{"compound": "monoclinic HfO2", "space_group": "P21/c, No. 14", "system": "indium–lanthanum complex (In(Hf)–La(Hf))", "method": "HSE06", "remark": "the host may rearrange around In_Hf–La_Hf(+1); a lower state of In_Hf–La_Hf(+1) may be missing; the host may rearrange around In_Hf(+1)", "pair binding energy (In(Hf)^{+1} + La(Hf)^{0} → (In(Hf)-La(Hf))^{+1}, positive = bound) [eV]": 1.13}
{"compound": "InGaZnO4", "space_group": "P2/m, No. 10", "system": "aluminum–silicon complex (Al(Zn)–Si(Ga)), long-range-ordered alloy", "method": "r2SCAN", "pair binding energy (Al(Zn)^{+1} + Si(Ga)^{+1} → (Al(Zn)-Si(Ga))^{+2}, positive = bound) [eV]": -0.24}
{"compound": "wurtzite ZnO", "space_group": "P63mc", "system": "Ag on Zn's site next to interstitial H", "method": "HSE06", "pair binding energy (Fermi energy at the valence band edge, positive = bound) [eV]": 0.36, "pair binding energy (Fermi energy at mid-gap, positive = bound) [eV]": 1.19, "pair binding energy (Fermi energy at the conduction band edge, positive = bound) [eV]": 1.19, "pair binding energy (neutral pair from neutral constituents, positive = bound) [eV]": 2.58}
{"compound": "fluorite CaF2", "system": "vacancy–hydrogen complex (V(Ca)–H(i))", "method": "PBE0", "remark": "the host may rearrange around v_Ca–H_i(+1); the host may rearrange around v_Ca(0)", "pair binding energy (V(Ca)^{0} + H(i)^{+1} → (V(Ca)-H(i))^{+1}, positive = bound) [eV]": 1.35}
{"compound": "monoclinic ZrO2", "space_group": "P21/c", "system": "F on O's site next to F on O's site", "method": "HSE06", "pair binding energy (F(O)^{+1} + F(O)^{+1} → (F(O)-F(O))^{+2}, positive = bound) [eV]": -0.17, "pair binding energy (F(O)^{0} + F(O)^{+1} → (F(O)-F(O))^{+1}, positive = bound) [eV]": 0.08, "pair binding energy (F(O)^{0} + F(O)^{0} → (F(O)-F(O))^{0}, positive = bound) [eV]": 0.13}
{"compound": "rhombohedral LaAlO3", "system": "nitrogen–nitrogen complex (N(O)–N(O))", "method": "PBE0", "pair binding energy (N(O)^{0} + N(O)^{0} → (N(O)-N(O))^{0}, positive = bound) [eV]": 1.05}
{"compound": "wurtzite GaN", "space_group": "P63mc, No. 186", "system": "carbon–tin complex (C(Ga)–Sn(Ga))", "method": "r2SCAN", "pair binding energy (C(Ga)^{+1} + Sn(Ga)^{+1} → (C(Ga)-Sn(Ga))^{+2}, positive = bound) [eV]": -0.33}
{"compound": "cubic Sc2O3", "space_group": "Ia-3, No. 206", "system": "zirconium–vacancy complex (Zr(Sc)–V(O))", "method": "HSE06", "pair binding energy (Zr(Sc)^{+1} + V(O)^{+2} → (Zr(Sc)-V(O))^{+3}, positive = bound) [eV]": -0.86, "pair binding energy (Zr(Sc)^{+1} + V(O)^{+1} → (Zr(Sc)-V(O))^{+2}, positive = bound) [eV]": -0.43, "pair binding energy (Zr(Sc)^{+1} + V(O)^{0} → (Zr(Sc)-V(O))^{+1}, positive = bound) [eV]": 0.11, "pair binding energy (Zr(Sc)^{0} + V(O)^{0} → (Zr(Sc)-V(O))^{0}, positive = bound) [eV]": 0.47, "pair binding energy (Zr(Sc)^{-1} + V(O)^{0} → (Zr(Sc)-V(O))^{-1}, positive = bound) [eV]": 0.38, "pair binding energy (Zr(Sc)^{-1} + V(O)^{-1} → (Zr(Sc)-V(O))^{-2}, positive = bound) [eV]": 0.25}
{"compound": "zinc-blende SiGe", "space_group": "F-43m, No. 216", "system": "boron–phosphorus complex (B(Si)–P(Si)), long-range-ordered alloy", "method": "r2SCAN", "remark": "B_Si–P_Si(0) can rearrange into a lower defect; B_Si(-1) can rearrange into a lower defect; P_Si(+1) can rearrange into a lower defect", "pair binding energy (B(Si)^{-1} + P(Si)^{+1} → (B(Si)-P(Si))^{0}, positive = bound) [eV]": 0.30}
{"compound": "4H-SiC", "system": "fluorine–fluorine complex (F(i)–F(i))", "method": "r2SCAN", "remark": "the host may rearrange around F_i–F_i(+2)", "pair binding energy (F(i)^{+1} + F(i)^{+1} → (F(i)-F(i))^{+2}, positive = bound) [eV]": 1.57}
{"compound": "rutile GeO2", "system": "silicon–silicon complex (Si(Ge)–Si(Ge))", "method": "HSE06", "pair binding energy (Fermi energy at the valence band edge, positive = bound) [eV]": -0.03, "pair binding energy (Fermi energy at mid-gap, positive = bound) [eV]": -0.03, "pair binding energy (Fermi energy at the conduction band edge, positive = bound) [eV]": -0.03, "pair binding energy (neutral pair from neutral constituents, positive = bound) [eV]": -0.03}
{"compound": "anatase TiO2", "space_group": "I41/amd, No. 141", "system": "yttrium–yttrium complex (Y(Ti)–Y(Ti))", "method": "HSE06", "remark": "the host may rearrange around Y_Ti–Y_Ti(+2); the host may rearrange around Y_Ti(+1)", "pair binding energy (Y(Ti)^{+1} + Y(Ti)^{+1} → (Y(Ti)-Y(Ti))^{+2}, positive = bound) [eV]": 0.04}
{"compound": "diamond cubic Si", "space_group": "Fd-3m, No. 227", "system": "indium–phosphorus complex (In(Si)–P(Si))", "method": "HSE06", "pair binding energy (Fermi energy at the valence band edge, positive = bound) [eV]": 0.74, "pair binding energy (Fermi energy at mid-gap, positive = bound) [eV]": 0.88, "pair binding energy (Fermi energy at the conduction band edge, positive = bound) [eV]": 0.88, "pair binding energy (neutral pair from neutral constituents, positive = bound) [eV]": 1.89}
{"compound": "β-Si3N4", "system": "magnesium–oxygen complex (Mg(Si)–O(i))", "method": "HSE06", "remark": "the host may rearrange around Mg_Si–O_i(-4); Mg_Si–O_i(-4) may not be converged; Mg_Si–O_i can rearrange into a lower defect; the host may rearrange around O_i(-2)", "pair binding energy (Mg(Si)^{-2} + O(i)^{-2} → (Mg(Si)-O(i))^{-4}, positive = bound) [eV]": -1.33}
{"compound": "zircon-type HfSiO4", "system": "lanthanum–titanium complex (La(Hf)–Ti(Hf))", "method": "HSE06", "pair binding energy (La(Hf)^{+1} + Ti(Hf)^{+1} → (La(Hf)-Ti(Hf))^{+2}, positive = bound) [eV]": 0.46, "pair binding energy (La(Hf)^{+1} + Ti(Hf)^{0} → (La(Hf)-Ti(Hf))^{+1}, positive = bound) [eV]": 0.46, "pair binding energy (La(Hf)^{0} + Ti(Hf)^{0} → (La(Hf)-Ti(Hf))^{0}, positive = bound) [eV]": 0.49, "pair binding energy (La(Hf)^{-1} + Ti(Hf)^{0} → (La(Hf)-Ti(Hf))^{-1}, positive = bound) [eV]": 0.08, "pair binding energy (La(Hf)^{-1} + Ti(Hf)^{-1} → (La(Hf)-Ti(Hf))^{-2}, positive = bound) [eV]": -0.22, "pair binding energy (La(Hf)^{-1} + Ti(Hf)^{-2} → (La(Hf)-Ti(Hf))^{-3}, positive = bound) [eV]": -0.47}
{"compound": "2H-MoS2", "system": "selenium–tungsten complex (Se(S)–W(Mo))", "method": "HSE06", "pair binding energy (Se(S)^{0} + W(Mo)^{0} → (Se(S)-W(Mo))^{0}, positive = bound) [eV]": -0.03}